Task: estimate the PBE+D3(BJ) result for BiAsSe2Te (space group R3m).
Answer: cell volume V (hexagonal axes) 399.5 Å³ and number of formula units Z 3